Computed values

Lu₅In₃ (P6₃/mcm) by BLYP -> conventional cell volume 452.3 Å³, number of atoms in the cell 16, volume per atom 28.27 Å³
V₄TaIr₅ (P4/mmm) by MACE-MPA-0 (machine-learned potential) -> conventional cell volume (10 atoms) 142.9 Å³, volume per atom 14.29 Å³
GeAs (P6₃/mmc) by HSE06+D3 -> conventional cell volume (8 atoms) 183.7 Å³
MgPbPAs (I2₁2₁2₁) by WC -> conventional cell volume (Z = 4) 439.7 Å³
Al3P2N (Imm2) by DFT-LDA -> conventional cell volume (12 atoms) 192.8 Å³
NbTiSi2 (Cmmm) by DFT (PBEsol) -> conventional cell volume (Z = 2) 119.1 Å³
AlB₅N₆ (Cm) by rev-vdW-DF2 -> conventional cell volume (Z = 2) 207.9 Å³, volume per atom 8.663 Å³
beta-MgPd₃ (Pm-3m) by r2SCAN meta-GGA -> conventional cell volume (Z = 1) 60.84 Å³
NiCo4Pd (P2/m) by HSE06 hybrid DFT -> conventional cell volume 76.33 Å³, number of atoms in the cell 6
Mg₆GaAl (P4/mmm) by SevenNet-l3i5 (machine-learned potential) -> conventional cell volume 166.6 Å³, number of formula units Z 1
Au2Sb (Fm-3m) by DFT (PBEsol) -> conventional cell volume 269.1 Å³, number of formula units Z 4
LuCuSe₂ (C2/m) by PET-OMAD-S (machine-learned potential) -> conventional cell volume (16 atoms) 340.1 Å³, volume per atom 21.26 Å³